Simulation summary

Calculations on Mn₃Co₂Ni₇ [P2/m, monoclinic] with r²SCAN yield an average distance from Mn to its 12 nearest neighbors of 2.523 angstrom.